DFT results

r2SCAN predicts that orthorhombic La₄RhGe₃ (lanthanum rhodium germanide) (Pmm2) has a magnetic moment of 0.10 μB/atom.

r2SCAN predicts that monoclinic RaSrAm₂O₆ (radium strontium americium oxide) (P2₁/m) has a magnetic moment of 0.00 μB/atom.

r2SCAN predicts that scheelite-type PbWO4 (I41/a) has a magnetic moment of 0.00 μB/atom.

r2SCAN predicts that GeF3 (Pm-3m) has a magnetic moment of 0.00 μB/atom.

r²SCAN+rVV10 gives cubic intermetallic Y₄MgAg₃ (Im3̄m) a magnetic moment of 0.00 μB/atom.

HSE06 gives monoclinic Mg₂Co₁₀As₃P (C2) (remark: doubtful: it relaxed to a cell whose proportions differ from the given one's by over 8%) a magnetic moment of 1.13 μB/atom.

PBEsol predicts that orthorhombic iridium tetrafluoride (Fdd2) (under biaxial strain of -1% in the (100) plane) has a magnetic moment of 0.20 μB/atom.

r²SCAN+rVV10 predicts that orthorhombic In(TeO₃)Br (Pnma) has a magnetic moment of 0.00 μB/atom.

r²SCAN+rVV10 predicts that rhombohedral InSnSe₃ (indium tin selenide) (R3̄) has a magnetic moment of 0.00 μB/atom.

r2SCAN predicts that Pt2CoAl3 (P4/mmm) (on the lattice of Rh2CoAl3) has a magnetic moment of 0.18 μB/atom.

r²SCAN+rVV10 gives La2Fe2I (P63/mmc) a magnetic moment of 0.00 μB/atom.

r2SCAN predicts that monoclinic PdFe₂Te₄ (palladium iron telluride) (C2/m) has a magnetic moment of 0.74 μB/atom.